Computed values

InAlGa2Sb4 (Pmm2) by MACE-MPA-0 (machine-learned potential) => unit cell volume 250.1 Å³, number of formula units Z 1, volume per atom 31.26 Å³
SrRh2As2 (P3221) by r²SCAN => unit cell volume 307.8 Å³, number of atoms in the cell 15
calcite-type GaBO3 by TM => unit cell volume (hexagonal axes, Z = 6) 260.9 Å³
hexagonal Zr6NiIn2 (P-62m) by OFR2 => unit cell volume 190.1 Å³, number of atoms in the cell 9, volume per atom 21.13 Å³
trigonal Ga2NAs (P3m1) by GGA-PBE => unit cell volume 140.5 Å³, number of formula units Z 2
Hf3C2N (C2/m) by SevenNet-l3i5 (machine-learned potential) => unit cell volume 147.7 Å³, number of atoms in the cell 12
Cu4Al3GaSe2Te6 (P1) by MACE-MPA-0 (machine-learned potential) => unit cell volume (16 atoms) 429.4 Å³
orthorhombic VSi2C3 (Cmc2_1) by GGA-PBEsol => unit cell volume 257.3 Å³, number of atoms in the cell 24, volume per atom 10.72 Å³
Hf3Tc3GaGe2 (P-62m) by r²SCAN => unit cell volume 147.4 Å³, number of atoms in the cell 9
CoPtSi4 (P4/mmm) by GGA-PBEsol => unit cell volume (Z = 1) 84.99 Å³, volume per atom 14.17 Å³
orthorhombic Cu3Al (Pmm2) by GGA-PBEsol => unit cell volume 48.17 Å³, number of atoms in the cell 4
CaSrTi2O6 (P4/mmm) by rigid-ion Morse (force field) => unit cell volume 117.3 Å³, number of atoms in the cell 10
β-RhBi2 by optB86b-vdW => unit cell volume (12 atoms) 306.0 Å³
orthorhombic Te (Pmc2_1) by GGA-PBEsol (remark: doubtful) => unit cell volume 124.4 Å³, number of atoms in the cell 4
rhombohedral Ge4SSe2Te (R3m) by HSE => unit cell volume (hexagonal axes) 569.6 Å³, number of formula units Z 3
tetragonal Zr2TaGe2 (P4/mbm) by r²SCAN+rVV10 => unit cell volume 182.1 Å³, number of atoms in the cell 10, volume per atom 18.21 Å³
tetragonal NiBe2 (I4/mmm) by GGA-PBE => unit cell volume 51.72 Å³, number of atoms in the cell 6
monoclinic YAgTe2 (C2/m) by LAK => unit cell volume 536.7 Å³, number of atoms in the cell 16
TaNbCN (Pmm2) by PET-OMat-S (machine-learned potential) => unit cell volume (4 atoms) 45.31 Å³, volume per atom 11.33 Å³
antiperovskite Ti3InN by r²SCAN => unit cell volume (5 atoms) 73.80 Å³
triclinic Pb2AuI7 (P-1) by r²SCAN+rVV10 => unit cell volume 384.1 Å³, number of atoms in the cell 10, volume per atom 38.41 Å³
hexagonal La2S2HF (P-6m2) by PET-MAD-S 1.6+D3(BJ) (machine-learned potential) => unit cell volume 112.0 Å³, number of atoms in the cell 6
orthorhombic Hg4STe3 (Amm2) by Stillinger-Weber (force field) => unit cell volume (16 atoms) 501.0 Å³, volume per atom 31.31 Å³
tetragonal RaGaBO4 (I-4) by r²SCAN => unit cell volume 200.6 Å³, number of formula units Z 2
orthorhombic Ba3GaAlGe2 (Imm2) by r²SCAN => unit cell volume 442.8 Å³, number of formula units Z 2
Cd2MnTe3 (P63mc) by SOGGA (remark: not the ground state) => unit cell volume (12 atoms) 390.9 Å³, volume per atom 32.57 Å³
orthorhombic Ti2V2Si3Hf (Pmmm) by r²SCAN => unit cell volume 118.2 Å³, number of formula units Z 1
trigonal AlPGeS (P3m1) by rev-vdW-DF2 => unit cell volume 88.06 Å³, number of atoms in the cell 4, volume per atom 22.02 Å³
half-Heusler LuPtBi by HSE06+D3 => unit cell volume (12 atoms) 275.9 Å³, volume per atom 22.99 Å³
tetragonal IrPtAl2 (P4/mmm) by GGA-PBEsol => unit cell volume 55.32 Å³, number of atoms in the cell 4, volume per atom 13.83 Å³
stannite Cu2HgGeTe4 (I-42m) by GGA-PBEsol => unit cell volume 448.3 Å³, number of formula units Z 2, volume per atom 28.02 Å³
Pd4Pt2CoAl2 (Cm) by PET-OMat-S (machine-learned potential) => unit cell volume 261.3 Å³, number of formula units Z 2, volume per atom 14.52 Å³